{"formula": "Hf6Nb2CrIn3", "sg": "Cmmm", "xc": "HSE06", "volume of the conventional unit cell [Å³]": 490.4, "number of formula units Z": 2, "volume per atom [Å³]": 20.43}
{"formula": "trigonal MgYIr2Ge2", "sg": "P-3m1", "xc": "HSE12s", "volume of the conventional unit cell [Å³]": 104.1, "number of formula units Z": 1}
{"formula": "tetragonal LiCd2GaS4", "sg": "I-4", "xc": "PBEsol", "volume of the conventional unit cell (16 atoms) [Å³]": 352.5, "volume per atom [Å³]": 22.03}
{"formula": "monoclinic Gd3Lu13O24", "sg": "C2", "xc": "r2SCAN", "volume of the conventional unit cell [Å³]": 1138, "number of atoms in the cell": 80}
{"formula": "cubic nickel antimonide", "sg": "F-43m", "xc": "MACE-MPA-0 (machine-learned potential)", "volume of the conventional unit cell (Z = 4) [Å³]": 188.5}
{"formula": "tetragonal Rb3CoCl5", "sg": "I4/mcm", "xc": "r2SCAN+U+rVV10", "volume of the conventional unit cell (36 atoms) [Å³]": 1056, "volume per atom [Å³]": 29.32}
{"formula": "Pb3MgS4", "sg": "Pmn21", "xc": "PBEsol", "volume of the conventional unit cell [Å³]": 386.9, "number of atoms in the cell": 16, "volume per atom [Å³]": 24.18}
{"formula": "orthorhombic AgTaS3", "sg": "Cmcm", "xc": "r2SCAN+rVV10", "volume of the conventional unit cell (20 atoms) [Å³]": 367.0}
{"formula": "tetragonal BaAg4Zn4", "sg": "I4/m", "xc": "r2SCAN", "volume of the conventional unit cell (Z = 2) [Å³]": 381.6}
{"formula": "trigonal Cu2Ga2Al", "sg": "P-3m1", "xc": "GAM", "volume of the conventional unit cell (5 atoms) [Å³]": 78.08, "volume per atom [Å³]": 15.62}
{"formula": "tetragonal CdZn5Se6", "sg": "P-4m2", "xc": "Stillinger-Weber (force field)", "volume of the conventional unit cell [Å³]": 282.6, "number of formula units Z": 1}
{"formula": "tetragonal Ga4P2AsSb", "sg": "P-42m", "xc": "GFN1-xTB (tight binding)", "volume of the conventional unit cell [Å³]": 194.8, "number of atoms in the cell": 8}
{"formula": "orthorhombic SnGe", "sg": "Pmm2", "xc": "GFN1-xTB (tight binding)", "volume of the conventional unit cell [Å³]": 226.6, "number of formula units Z": 4, "volume per atom [Å³]": 28.33}
{"formula": "tetragonal ZrSnO4", "sg": "I41md", "xc": "PET-OMAD-S (machine-learned potential)", "volume of the conventional unit cell [Å³]": 299.5, "number of atoms in the cell": 24}
{"formula": "orthorhombic AuRhGeSe4", "sg": "Imma", "xc": "PBEsol", "volume of the conventional unit cell (Z = 4) [Å³]": 598.6, "volume per atom [Å³]": 21.38}
{"formula": "Y5V2O12", "sg": "P-1", "xc": "r2SCAN+U", "volume of the conventional unit cell [Å³]": 241.9, "number of atoms in the cell": 19}
{"formula": "cubic MnRhCoGe", "sg": "F-43m", "xc": "LDA", "volume of the conventional unit cell (16 atoms) [Å³]": 195.3}
{"formula": "WMo4", "sg": "I4/mmm", "xc": "PBE", "volume of the conventional unit cell (10 atoms) [Å³]": 162.5}
{"formula": "V2FeCoIr2Al2", "sg": "P-4m2", "xc": "r2SCAN", "volume of the conventional unit cell (Z = 1) [Å³]": 104.1}
{"formula": "Zr3CAs", "sg": "Cmcm", "xc": "r2SCAN+rVV10", "volume of the conventional unit cell [Å³]": 343.0, "number of formula units Z": 4}
{"formula": "triclinic W8NbMo", "sg": "P-1", "xc": "r2SCAN", "volume of the conventional unit cell [Å³]": 160.5, "number of atoms in the cell": 10}
{"formula": "HgCd2TeSe2", "sg": "Cm", "xc": "HSE06", "volume of the conventional unit cell [Å³]": 374.3, "number of formula units Z": 2, "volume per atom [Å³]": 31.19}
{"formula": "rhombohedral Te2Se", "sg": "R3m", "xc": "HSE06+D3", "volume of the conventional unit cell (hexagonal axes) [Å³]": 256.8, "number of atoms in the cell": 9}
{"formula": "alpha-quartz silicon dioxide", "sg": "P3221", "xc": "LAK", "volume of the conventional unit cell (9 atoms) [Å³]": 112.5, "volume per atom [Å³]": 12.50}